Compound; Space group; Case; Functional; Remark; Result
Hf5TaC4; C2/m; -; DFT (r2SCAN); -; 46 component of the elastic stiffness tensor in Voigt notation 23.7 GPa
ScZrBi; I4/mmm; -; DFT (r2SCAN); metallic, and in good metals electrons carry most of the heat; "B/G ratio 2.27; vl 4.01 km s⁻¹; transverse sound velocity 2.11 km s⁻¹; average sound speed v_avg 2.36 km s⁻¹; Debye temperature 243 K; lower limit of lattice thermal conductivity 0.55 W m⁻¹ K⁻¹"
CdAg2SiSe2Te2; #5; -; DFT-PBEsol; -; CBM effective mass 0.06 mₑ
amorphous Zr52Y48 oxide; -; -; r2SCAN+rVV10; a learned potential made the glass; "phonon heat capacity Cv(500 K) in the harmonic approximation 0.528 kJ/(kg K); phonon heat capacity Cv(600 K) in the harmonic approximation 0.543 kJ/(kg K)"
Sn2ZnBaF8; #2; free holes; HSE06 + spin-orbit coupling; -; "thermopower at 900 K for a doping level of 1e+18 cm⁻³ 749 μV K⁻¹; thermopower at 900 K for a doping level of 1e+19 cm⁻³ 550 μV K⁻¹; thermopower at 900 K for a doping level of 1e+20 cm⁻³ 352 μV K⁻¹; thermopower at 900 K for a doping level of 1e+21 cm⁻³ 156 μV K⁻¹"
CuAgZn2; P4/mmm; -; DFT (r2SCAN); -; "Cu 3d orbital occupancy per atom 9.8; occupied Cu 3d band centre relative to EF -3.16 eV; Ag 4d orbital occupancy per atom 9.8; occupied Ag 4d band centre relative to EF -5.70 eV; Zn 3d orbital occupancy per atom 10; occupied Zn 3d band centre relative to EF -7.83 eV"
Rh2Mg3; #139; -; DFT (r2SCAN); -; bulk modulus K 87 GPa
Ag4Te5S; Pmmn; (110) surface; DFT (r2SCAN); perhaps lowered by a distortion; specific surface energy 0.25 J/m²
AlCo6Sc12; #204; -; DFT (r2SCAN); -; "magnetic moment on the scandium atom -0.14 μ_B; magnetic moment on the cobalt atom 0.83 μ_B"
MgRbSb; #129; at 0.5 gigapascals; DFT (r2SCAN); -; low-frequency dielectric constant 10.6
In6Br5Cl; Immm; -; hybrid DFT (HSE06); -; computed band gap 1.43 eV
Sn2Rh; #64; +2% [100] uniaxial strain; DFT-PBEsol; -; "strain energy Es 3.569 meV atom⁻¹; stress along the uniaxial loading direction (positive for tension) 2.870 GPa"
AuC4N3; #46; -; rVV10; -; cell volume per atom 15.9 A^3/atom
Zr2BS MAX phase; -; -; DFT (r2SCAN); -; "Drude plasma energy ħΩ_p 4.08 eV; rms band velocity at the Fermi level 5.19 ×10⁵ m/s; electrical resistivity times electron MFP 15.5 ×10⁻¹⁶ Ω m²; lowest Drude plasma frequency 1.67 eV; ħω_p (max) 4.86 eV; ρλ product along the best axis 10.9 ×10⁻¹⁶ Ω m²"
Tc2CoO8; #164; -; r2SCAN+U+rVV10; -; "E_hull 0.0 meV atom⁻¹; ρ_calc 3.84 g/cm³"
Au(110) on a Mg2GeO4(110) substrate, coincidence cell 2; -; -; r2SCAN+rVV10 with HSE06 band edges; this method failed a lab check: a barrier's change between two metals on one substrate; "Ec − EF at the interface 2.24 eV; EF − Ev at the interface 3.01 eV"
GaAlCu2Ni2Ru2; #99; -; DFT (r2SCAN); -; density of electronic states g(E) within roughly 0.2 eV on either side of the Fermi level 0.973 states/eV per atom
Au4PdSc; #12; -; DFT (r2SCAN); -; "L* 77; a* value 0.00; yellowness (b*) -1; C* value in CIELAB color space 1"
Pt3Bi3O11; #201; (110) surface; DFT (r2SCAN); -; specific surface energy 1.43 J/m²
AuIrV6; #200; -; MACE-MPA-0 (machine-learned potential); without LO-TO splitting; maximum zone-center phonon frequency (no LO-TO splitting) 220 cm⁻¹
tetragonal zirconium dioxide; -; lithium interstitial; hybrid DFT (HSE06); further charges may be stable; "transition level ε(+1/0) measured from the VBM 5.72 eV; transition level ε(+1/0) measured down from the CBM 0.01 eV"
Sn5CaTe6; #12; free holes; r2SCAN + spin-orbit coupling; The undoped crystal's own electrons and holes change the coefficient by 10 μV/K or more up to 10¹⁸ per cm³ at 600 K and up to 10¹⁹ at 900 K, and the second set's often at heavier doping and lower temperature too. Those values hang on the gap, and on giving electrons and holes the same relaxation time. r2SCAN usually makes a gap too narrow. HSE06 gives these bands a gap of 0.51 eV; peak relaxation-time-normalized power factor at 300 K with S at least 100 μV K⁻¹ in absolute value 13 ×10¹⁰ W/(m K² s)
Al3CuAg2; #123; -; DFT-PBEsol; -; bulk modulus K 108 GPa
CaNb2O11P2; #15; electron carriers; HSE06 + spin-orbit coupling; -; "thermopower at 900 K for a doping level of 1e+18 cm⁻³ -778 μV K⁻¹; thermopower at 900 K for a doping level of 1e+19 cm⁻³ -579 μV K⁻¹; thermopower at 900 K for a doping level of 1e+20 cm⁻³ -381 μV K⁻¹; thermopower at 900 K for a doping level of 1e+21 cm⁻³ -186 μV K⁻¹"
Mn6Mo2NbSi3; #12; -; AM05; -; density of electronic states g(E) within roughly 0.4 eV on either side of the Fermi level 0.771 states/eV per atom
AgSbF6 (silver hexafluoroantimonate(V)); #148; -; DFT (r2SCAN); -; "centroid of the Ag-projected phonon DOS 77 cm⁻¹; centroid of the Sb-projected phonon DOS 240 cm⁻¹; centroid of the F-projected phonon DOS 304 cm⁻¹"
PaHgLiCl6; #163; -; r2SCAN+rVV10; -; "computed min. direct gap 1.15 eV; computed Eg^SOC 1.02 eV"
N2H8MoF6; #164; -; r2SCAN+U+rVV10; -; "n-type DOS effective mass 5.6 mₑ; effective density of states in the conduction band at 300 K 3.3e+20 per cm³; spacing of the two lowest conduction bands in the spin channel of the CBM 3.19 eV; energy of the opposite-spin conduction band minimum above the CBM 1.06 eV; hole effective mass 13 mₑ; hole density-of-states effective mass 10 mₑ"
Hf4GeAs3; #164; -; DFT (r2SCAN); -; bulk modulus K 132 GPa
P-3m1 CaCd2Sb2(0001) on F-43m GaAs(111)B; -; -; r2SCAN+rVV10 with HSE06 band edges; -; "valence-band edge of CaCd2Sb2 above that of GaAs 0.146 eV; conduction-band edge of CaCd2Sb2 above that of GaAs -0.581 eV"
NbTi3S8; #166; -; r2SCAN+rVV10; -; "interband contribution to ε2 at 3 eV 3.0; interband contribution to ε2 at 5 eV 9.0"
PHSF2; #14; -; r2SCAN+rVV10; -; "Bader volume averaged over P sites 5.7 Å³; Bader volume averaged over H sites 9.0 Å³; Bader volume averaged over S sites 33.8 Å³; Bader volume averaged over F sites 15.2 Å³"